{"compound": "ordered Mg0.5Cd0.5O", "space_group": "R-3m, no. 166", "method": "mBEEF", "computed Eg [eV]": 2.0}